First-principles data

Ba2AgPuO6 (C2/m) | r2SCAN+U | unit cell volume 319.8 Å³ | number of formula units Z 2
NbFe6Al6 (Immm) | r²SCAN | unit cell volume (26 atoms) 348.7 Å³
GaAl3BAs5 (Imm2) | PET-OMat-S (machine-learned potential) | unit cell volume 430.8 Å³ | number of formula units Z 2
BeCdHgS3 (Cm) | HSE | unit cell volume 255.1 Å³ | number of formula units Z 2
NaNO2 (Imm2) | GGA-PBEsol | unit cell volume 106.2 Å³ | number of formula units Z 2
NiAs-type NbS | GGA-PBEsol | unit cell volume (4 atoms) 60.50 Å³ | volume per atom 15.13 Å³
GdScSi2 (Amm2) | GGA-PBE | unit cell volume 162.7 Å³ | number of atoms in the cell 8 | volume per atom 20.33 Å³
NiMo2O6 (Pbcn) | r2SCAN+U | unit cell volume 392.8 Å³ | number of atoms in the cell 36 | volume per atom 10.91 Å³
BeZnSe2 (P3m1) | PW91 | unit cell volume 81.39 Å³ | number of atoms in the cell 4
Mg2Hg3ZnS6 (P3m1) | r²SCAN | unit cell volume 286.9 Å³ | number of formula units Z 1 | volume per atom 23.91 Å³
ordered Mg0.5Zn0.5S0.875Se0.125 (P3m1) | r²SCAN | unit cell volume (16 atoms) 343.0 Å³ | volume per atom 21.44 Å³
Ca3Ag (Pm-3m) | r²SCAN | unit cell volume (Z = 1) 128.7 Å³